crystal; space group; method; mean Bader charge (Ca) [e]; mean Bader charge (Eu) [e]; mean Bader charge (Ti) [e]; mean Bader charge (O) [e]
Ca3EuTi4O12; Pm; DFT-r2SCAN; 1.61; 1.79; 2.31; -1.32